DFT results

YPdCuGa2 (I-4m2) was studied in r2SCAN, where its permittivity at 633 nm (ε1) equals -9.9 and its permittivity at 633 nm (ε2) equals 5.4. Within r2SCAN, Ca2Mg5Ag5 (Pmmm) is found to have a permittivity at 633 nm (ε1) of -14 and a permittivity at 633 nm (ε2) of 6.1. Within r2SCAN, HfZrMoPt (F-43m) is found to have a permittivity at 633 nm (ε1) of -1.9 and a permittivity at 633 nm (ε2) of 25. Within r2SCAN, CaPdP (Pmc21) is found to have a permittivity at 633 nm (ε1) of 5.4 and a permittivity at 633 nm (ε2) of 14. Within r2SCAN, LaRuB4 (Pbam) is found to have a permittivity at 633 nm (ε1) of 14 and a permittivity at 633 nm (ε2) of 15. Within r2SCAN, ZrCo6Ge6 (P6/mmm) is found to have a permittivity at 633 nm (ε1) of 5.2 and a permittivity at 633 nm (ε2) of 17. SrRuGa (P4/nmm) was studied in r2SCAN, where its permittivity at 633 nm (ε1) equals 5.6 and its permittivity at 633 nm (ε2) equals 15. Ca2B5 (C2/c) was studied in r2SCAN, where its permittivity at 633 nm (ε1) equals 3.9 and its permittivity at 633 nm (ε2) equals 12. La5Ag2Au5 (C2/m) was studied in r2SCAN, where its permittivity at 633 nm (ε1) equals -8.7 and its permittivity at 633 nm (ε2) equals 12. TiNbAl (Pnma) was studied in r2SCAN, where its permittivity at 633 nm (ε1) equals 3.6 and its permittivity at 633 nm (ε2) equals 28. Within r2SCAN, Mg2PdSi (P63/mmc) is found to have a permittivity at 633 nm (ε1) of 4.7 and a permittivity at 633 nm (ε2) of 21. Within r2SCAN, W4BeB3 (Pmm2) is found to have a permittivity at 633 nm (ε1) of -4.8 and a permittivity at 633 nm (ε2) of 19. YAgSb2 (P4/nmm) was studied in r2SCAN, where its permittivity at 633 nm (ε1) equals 5.4 and its permittivity at 633 nm (ε2) equals 15. Within r2SCAN, LaRh2GeN (Cmcm) is found to have a permittivity at 633 nm (ε1) of -1.1 and a permittivity at 633 nm (ε2) of 15. Ta3Nb4Pd (Pmmm) was studied in r2SCAN, where its permittivity at 633 nm (ε1) equals -8.3 and its permittivity at 633 nm (ε2) equals 23. TiW2 (I4/mmm) was studied in r2SCAN, where its permittivity at 633 nm (ε1) equals 1.4 and its permittivity at 633 nm (ε2) equals 26. Y3Au5 (P-62m) was studied in r2SCAN, where its permittivity at 633 nm (ε1) equals -2.7 and its permittivity at 633 nm (ε2) equals 8.8. Within r2SCAN, MgAg2Au (I-4m2) is found to have a permittivity at 633 nm (ε1) of -17 and a permittivity at 633 nm (ε2) of 3.2. Within r2SCAN, Mg3Al13 (Amm2) is found to have a permittivity at 633 nm (ε1) of -45 and a permittivity at 633 nm (ε2) of 34. TiCuGa (P63/mmc) was studied in r2SCAN, where its permittivity at 633 nm (ε1) equals 0.84 and its permittivity at 633 nm (ε2) equals 19. Within r2SCAN, Ir2Ga2Si (P-3m1) is found to have a permittivity at 633 nm (ε1) of 3.3 and a permittivity at 633 nm (ε2) of 8.0. Within r²SCAN+rVV10, In2TaNb2S6 (R32) is found to have a permittivity at 633 nm (ε1) of 8.2 and a permittivity at 633 nm (ε2) of 9.7. Within r2SCAN, Y3IrPd2Sn3 (P-62m) is found to have a permittivity at 633 nm (ε1) of 8.7 and a permittivity at 633 nm (ε2) of 17. Ni5SnS2 (I4/mmm) was studied in r²SCAN+rVV10, where its permittivity at 633 nm (ε1) equals -5.6 and its permittivity at 633 nm (ε2) equals 21. SrMg2Cu4 (I4/mcm) was studied in r2SCAN, where its permittivity at 633 nm (ε1) equals -10 and its permittivity at 633 nm (ε2) equals 8.6. Within r2SCAN, Y2Pd4GaGe3 (P-4m2) is found to have a permittivity at 633 nm (ε1) of -6.6 and a permittivity at 633 nm (ε2) of 14. KYCu2Sb2 (P-3m1) was studied in r²SCAN+rVV10, where its permittivity at 633 nm (ε1) equals 8.6 and its permittivity at 633 nm (ε2) equals 15. Within r2SCAN, CaAg2Ge2 (I4/mmm) is found to have a permittivity at 633 nm (ε1) of 0.80 and a permittivity at 633 nm (ε2) of 11. Within r2SCAN, Nb6MoZn (I4/mmm) is found to have a permittivity at 633 nm (ε1) of -17 and a permittivity at 633 nm (ε2) of 34. Within r2SCAN, HfTiNbPd (P4mm) is found to have a permittivity at 633 nm (ε1) of -9.0 and a permittivity at 633 nm (ε2) of 23. Within r2SCAN, CuAsSe (Pnma) is found to have a permittivity at 633 nm (ε1) of 12 and a permittivity at 633 nm (ε2) of 11. Within r2SCAN, AlB (R3m) is found to have a permittivity at 633 nm (ε1) of -31 and a permittivity at 633 nm (ε2) of 29.